DFT results

HSE run on SrNdCrO4 in I4mm finished: mean atomic volume = 12.9 Å³ per atom
r²SCAN run on Nd3Ni2Ge2 in Pbcm finished: mean atomic volume = 21.1 Å³ per atom